Simulation summary

perovskite KCoF3 (space group Pm-3m) | r2SCAN+U, harmonic | ⟨ω_ph⟩ (r2SCAN+U): 221 1/cm | upper limit of the r²SCAN+U phonon spectrum: 539 1/cm | E_ZPE (r²SCAN+U): 41.2 meV atom⁻¹